Computed values

We ran HSE03 on ordered MoS0.5SeTe0.5 in P3m1, trigonal (+3% biaxial strain in (0001), no Poisson relaxation) and found that its calculated E_gap is 0.26 eV. We ran r2SCAN+rVV10 on GeInS3 in P-31m, trigonal and found that its one-dimensional r.m.s. amplitude of vibration of indium atoms at 0 K is 0.042 angstrom, its one-dimensional r.m.s. amplitude of vibration of germanium atoms at 0 K is 0.041 angstrom and its one-dimensional r.m.s. amplitude of vibration of sulfur atoms at 0 K is 0.052 angstrom. When Br4F2IrRb2 in I4/mmm, tetragonal is calculated with r2SCAN+rVV10, the saturation magnetization is 0.047 T. When CNOZr6 in P4_2nm, tetragonal is calculated with DFT (r2SCAN), the shear elastic modulus is 60.9 GPa, the Young's modulus is 163 GPa, the Poisson's ratio σ is 0.34, the ρ_calc is 6.63 g/cm³, the inverse volume compressibility is 173 GPa and the universal anisotropic index is 13. We ran DFT (r2SCAN) on AuLaSrZn in P4mm, tetragonal and found that its interband imaginary permittivity ε″ at 3 eV is 4.7 and its interband imaginary permittivity ε″ at 5 eV is 5.4. We ran hybrid DFT (HSE06) on BiLuO8V2 in I-4, tetragonal (remark: doubtful) and found that its hole conductivity effective mass (directional harmonic mean) is 1.547 m_e. When a Ni5Ta(110) slab in C2/m, monoclinic (film thickness 12.8 Å) is calculated with hybrid DFT (HSE06), the calculated E_gap is 0.00 eV. We ran DFT (PBEsol) on ordered Ga0.2Al0.8P0.8As0.2 in R3m, rhombohedral and found that its C13 is 43.84 GPa, its C33 is 162.5 GPa, its C44 is 39.86 GPa, its ν_VRH is 0.269, its theoretical Vickers hardness (Hv, empirical model) is 6.867 GPa and its longitudinal sound velocity vl (polycrystalline) is 6.927 km s⁻¹. When O-terminated diamond(111) covered by Nb is calculated with r2SCAN with HSE06 band edges (remark: this method failed its lab check), the n-type SBH is 3.34 eV and the p-type SBH is 1.95 eV. When LaRhPtIn in P-6m2 is calculated with DFT (r2SCAN), the Pt 5d electron count per atom (filled states) is 9.0, the band center ε_5d − EF of occupied Pt states is -3.09 eV, the In 5s electron count per atom (filled states) is 1.2, the band center ε_5s − EF of occupied In states is -6.13 eV, the In 5p electron count per atom (filled states) is 2.0 and the band center ε_5p − EF of occupied In states is -3.06 eV. We ran DFT (r2SCAN) on PSbSr2Zn in P-6m2, hexagonal and found that its E_form is -0.83 eV per atom. When SrMgSbBr in R-3m is calculated with r2SCAN+rVV10, the ΔE_hull is 23 meV atom⁻¹, the cohesion energy is 3.48 eV per atom, the ρ_calc is 4.10 g/cm³ and the heat of formation with spin-orbit effects included is -1.467 eV per atom.